| compound | space group | expt. | method | result |
|---|---|---|---|---|
| AlBe2F8Rb | R-3m, No. 166 | - | r2SCAN shifted to the HSE06 gap | refractive index extrapolated to infinite wavelength 1.33; high-frequency dielectric constant 1.77; refractive index at a wavelength of 589 nm 1.33; optical birefringence (λ → ∞) 0.001; refractive-index anisotropy at 589 nm 0.001; constringence 130 |
| Ni5O8 | R-3m | - | r2SCAN+U shifted to the HSE06 gap | refractive index extrapolated to infinite wavelength 2.72; high-frequency dielectric constant 7.39; refractive index at a wavelength of 589 nm 3.14; optical birefringence (λ → ∞) 0.392; refractive-index anisotropy at 589 nm 0.542; direct optical absorption onset E_onset at 1 μm⁻¹ 2.30 eV |
| AtK2LaO6 | Fm-3m, No. 225 | - | r2SCAN shifted to the HSE06 gap | refractive index extrapolated to infinite wavelength 1.94; high-frequency dielectric constant 3.77; refractive index at a wavelength of 589 nm 2.01; direct optical absorption onset E_onset at 1 μm⁻¹ 3.32 eV; calculated excess of the optical onset over the energy gap 0.90 eV; direct optical absorption onset E_onset at 10 μm⁻¹ 3.72 eV |
| SrNi2TeO6 | R3 | - | r2SCAN+U shifted to the HSE06 gap | refractive index extrapolated to infinite wavelength 1.97; high-frequency dielectric constant 3.89; refractive index at a wavelength of 589 nm 2.02; optical birefringence (λ → ∞) 0.022; refractive-index anisotropy at 589 nm 0.022; constringence 29 |
| Cl6Fe2K | P-1, No. 2 | - | r2SCAN+U+rVV10 shifted to the HSE06 gap | refractive index extrapolated to infinite wavelength 1.86; high-frequency dielectric constant 3.47; refractive index at a wavelength of 589 nm 1.98; optical birefringence (λ → ∞) 0.063; refractive-index anisotropy at 589 nm 0.208; direct optical absorption onset E_onset at 1 μm⁻¹ 1.90 eV |
| Rb2SnS3 | C2/m | - | r2SCAN+rVV10 shifted to the HSE06 gap | refractive index extrapolated to infinite wavelength 1.98; high-frequency dielectric constant 3.90; refractive index at a wavelength of 589 nm 2.05; optical birefringence (λ → ∞) 0.113; refractive-index anisotropy at 589 nm 0.129; constringence 16 |
| CaGaTaO5 | C2/c | - | r2SCAN shifted to the HSE06 gap | refractive index extrapolated to infinite wavelength 1.92; high-frequency dielectric constant 3.67; refractive index at a wavelength of 589 nm 1.95; optical birefringence (λ → ∞) 0.009; refractive-index anisotropy at 589 nm 0.014; constringence 37 |
| CaPb2S3 | Immm, No. 71 | - | r2SCAN+rVV10 shifted to the HSE06 gap | refractive index extrapolated to infinite wavelength 3.03; high-frequency dielectric constant 9.17; refractive index at a wavelength of 589 nm 3.60; optical birefringence (λ → ∞) 0.260; refractive-index anisotropy at 589 nm 0.749; direct optical absorption onset E_onset at 1 μm⁻¹ 2.04 eV |
| HfMoO6Ta | P-31c, No. 163 | - | r2SCAN+U shifted to the HSE06 gap | refractive index extrapolated to infinite wavelength 2.26; high-frequency dielectric constant 5.11; refractive index at a wavelength of 589 nm 2.36; optical birefringence (λ → ∞) 0.133; refractive-index anisotropy at 589 nm 0.142; constringence 16 |
| B5Be6FrNa2O15 | C2, No. 5 | - | r2SCAN shifted to the HSE06 gap | refractive index extrapolated to infinite wavelength 1.56; high-frequency dielectric constant 2.43; refractive index at a wavelength of 589 nm 1.57; optical birefringence (λ → ∞) 0.038; refractive-index anisotropy at 589 nm 0.039; constringence 78 |
| Ca4O19Sb6 | I23, No. 197 | - | r2SCAN shifted to the HSE06 gap | refractive index extrapolated to infinite wavelength 1.81; high-frequency dielectric constant 3.28; refractive index at a wavelength of 589 nm 1.84; constringence 44; direct optical absorption onset E_onset at 1 μm⁻¹ 5.10 eV; calculated excess of the optical onset over the energy gap 0.88 eV |
| calcium selenide | R3m, No. 160 | CaSe (B1, Fm-3m): refractive index 2.274 (at 589 nm); CaSe (rock-salt, Fm-3m): electronic permittivity 5.1 | r2SCAN+rVV10 shifted to the HSE06 gap | refractive index extrapolated to infinite wavelength 2.26; high-frequency dielectric constant 5.11; refractive index at a wavelength of 589 nm 2.38; optical birefringence (λ → ∞) 0.078; refractive-index anisotropy at 589 nm 0.098; constringence 15 |
| Dy2O14STe4 | P-1, No. 2 | - | r2SCAN shifted to the HSE06 gap | refractive index extrapolated to infinite wavelength 1.96; high-frequency dielectric constant 3.86; refractive index at a wavelength of 589 nm 2.01; optical birefringence (λ → ∞) 0.106; refractive-index anisotropy at 589 nm 0.117; constringence 32 |
| AgB2O16S4 | P-1, No. 2 | - | r2SCAN shifted to the HSE06 gap | refractive index extrapolated to infinite wavelength 1.65; high-frequency dielectric constant 2.72; refractive index at a wavelength of 589 nm 1.71; optical birefringence (λ → ∞) 0.133; refractive-index anisotropy at 589 nm 0.222; direct optical absorption onset E_onset at 1 μm⁻¹ 2.63 eV |
| CsLuMgSe3 | Cmcm, No. 63 | - | r2SCAN+rVV10 shifted to the HSE06 gap | refractive index extrapolated to infinite wavelength 2.20; high-frequency dielectric constant 4.85; refractive index at a wavelength of 589 nm 2.31; optical birefringence (λ → ∞) 0.085; refractive-index anisotropy at 589 nm 0.115; constringence 15 |
| CrKP2S7 | C2, No. 5 | - | r2SCAN shifted to the HSE06 gap | refractive index extrapolated to infinite wavelength 2.25; high-frequency dielectric constant 5.05; refractive index at a wavelength of 589 nm 2.37; optical birefringence (λ → ∞) 0.180; refractive-index anisotropy at 589 nm 0.232; constringence 13 |
| Y2HfO5 | P21/c | - | r2SCAN shifted to the HSE06 gap | refractive index extrapolated to infinite wavelength 1.98; high-frequency dielectric constant 3.91; refractive index at a wavelength of 589 nm 2.01; optical birefringence (λ → ∞) 0.031; refractive-index anisotropy at 589 nm 0.033; constringence 46 |
| AuInSe2 | P4_2/m, No. 84 | - | r2SCAN+rVV10 shifted to the HSE06 gap | refractive index extrapolated to infinite wavelength 2.47; high-frequency dielectric constant 6.10; refractive index at a wavelength of 589 nm 2.64; optical birefringence (λ → ∞) 0.013; refractive-index anisotropy at 589 nm 0.033; constringence 11 |
| BrO2PbTl | P2_1/m, No. 11 | - | r2SCAN+rVV10 shifted to the HSE06 gap | refractive index extrapolated to infinite wavelength 2.32; high-frequency dielectric constant 5.39; refractive index at a wavelength of 589 nm 2.65; optical birefringence (λ → ∞) 0.147; refractive-index anisotropy at 589 nm 0.379; direct optical absorption onset E_onset at 1 μm⁻¹ 2.11 eV |
| Ba2Hf7O16 | R-3 | - | r2SCAN shifted to the HSE06 gap | refractive index extrapolated to infinite wavelength 2.03; high-frequency dielectric constant 4.10; refractive index at a wavelength of 589 nm 2.06; optical birefringence (λ → ∞) 0.042; refractive-index anisotropy at 589 nm 0.045; constringence 47 |
| AgCsO | I4/mmm, No. 139 | - | r2SCAN+rVV10 shifted to the HSE06 gap | refractive index extrapolated to infinite wavelength 1.96; high-frequency dielectric constant 3.86; refractive index at a wavelength of 589 nm 2.05; optical birefringence (λ → ∞) 0.141; refractive-index anisotropy at 589 nm 0.181; direct optical absorption onset E_onset at 1 μm⁻¹ 3.24 eV |